SnPtTi6 (space group No. 200); DFT (r2SCAN); Im ε_inter at ħω = 0.5 eV 79; Im ε_inter at ħω = 0.75 eV 65; Im ε_inter at ħω = 1 eV 48; Im ε_inter at ħω = 1.25 eV 48; Im ε_inter at ħω = 1.5 eV 46; Im ε_inter at ħω = 2 eV 17
Nb4ScC4 (space group No. 87); DFT (r2SCAN); electric field gradient (EFG) Vzz at scandium nuclei 7.00 ×10²¹ V/m²; quadrupole asymmetry parameter for scandium 0.00; modulus of the scandium nuclear quadrupole coupling e²Qq/h 37.3 MHz; highest ν_NQR(Sc) 7.98 MHz; electric field gradient (EFG) Vzz at niobium nuclei 5.87 ×10²¹ V/m²; quadrupole asymmetry parameter for niobium 0.07
WNi2Ru (space group P4/mmm); DFT (r2SCAN); formation energy -0.01 eV/atom
a-Si0.52Al0.29Zr0.1B0.09OxNy (N/(N+O) = 0.16); r2SCAN+rVV10 (remark: a learned potential made the glass); average Al Born effective charge Z* 2.81 e; average B Born effective charge Z* 2.22 e; average N Born effective charge Z* -2.14 e; average O Born effective charge Z* -1.83 e; average Si Born effective charge Z* 3.26 e; average Zr Born effective charge Z* 4.46 e
zinc-blende InP (space group F-43m), O on P's site next to Si on In's site; DFT (r2SCAN); E_bind (positive = bound) for (O(P)–Si(In))•• formed from O(P)• + Si(In)• 0.05 eV
Ti2NbWC4 (space group P63/mmc); r2SCAN with the coupling to phonons; γ (r2SCAN) 7.72 mJ/(mol K²)
HoSI (space group No. 59); r2SCAN+rVV10; hole effective mass along the a axis 0.74 m_0; effective hole mass along the crystallographic c axis 0.79 m_0; mh* (∥ b) 1.3 m_0
Cu4Bi4S9 (space group No. 62); DFT (r2SCAN); formation energy relative to the convex hull 17 meV atom⁻¹; energy of cohesion 3.36 eV/atom; ρ_calc 6.30 g/cc; formation enthalpy with spin-orbit coupling -0.282 eV/atom [experimental value: density = 6.238 g/cm³ (single crystal, X-ray density, X-ray diffraction)]